Sc₂In₂BN₅ (R3m, No. 160) by PET-OMat-S (machine-learned potential) -> lowest optical phonon at the zone centre (negative if imaginary) -570.2 cm⁻¹
LaPt2Ge2 (P4/nmm), (101) surface, ending in 2 La over PtGe by r2SCAN -> work function 2.17 eV
MnCrF₆ (R-3, No. 148), with the lattice vectors of CdCrF₆ by r2SCAN -> mean distance to the nearest neighbour 1.928 Å, mean distance from the Mn site to its 6 nearest neighbours 1.950 Å
rhombohedral Al₂O₃(0001) with a Ta(110) overlayer, coincidence cell 3 by r²SCAN+rVV10 (remark: this method failed a lab check: work of separation) -> work of separation 1.72 J/m²
Sr2Cu2S3 (C2/m), holes by r²SCAN + spin-orbit coupling (remark: The undoped crystal's own electrons and holes change the coefficient by 10 μV/K or more up to 10¹⁸ per cm³ at 900 K, and the second set's often at heavier doping and lower temperature too. Those values hang on the gap, and on giving electrons and holes the same relaxation time. r2SCAN usually makes a gap too narrow. HSE06 gives these bands a gap of 1.84 eV) -> highest power factor over relaxation time (with a coefficient of at least 100 microvolt per K, 300 K) 15 ×10¹⁰ W/(m K² s)
Y4Hf6Ga2N5 (C2/m), (201) surface by PBEsol -> surface energy 1.75 J/m2
CuAlSeTe(010) slab (Cc, No. 9), film 8.2 angstroms in thickness by PBEsol -> surface energy 0.42 J/m2
cubic K₂LiAlF₆(100) slab by r2SCAN -> surface energy 0.56 J/m2
Sr₂Zn₂O₂SeS (P3m1, No. 156), nitrogen substituting for oxygen, Wyckoff 1c, x = 2/3, y = 1/3, z = 0.43 by HSE06 -> transition level above valence band (+1/0) 0.28 eV, transition level below conduction band (+1/0) 2.82 eV, transition level above valence band (0/-1) 1.76 eV, transition level below conduction band (0/-1) 1.34 eV
FrLiHgTeSe (C222₁, No. 20) by PBEsol -> volume 30.9 Å³/atom
InAlAs₂(01-18) slab (R3m, No. 160), terminated by As over InAlAs, from the bulk band edges by HSE06 -> surface ionization energy 5.34 eV
Ca₂HfRuO₆ (P2₁/c, No. 14) by r2SCAN -> magnetisation 0.19 T, spin polarisation at Fermi level -100 %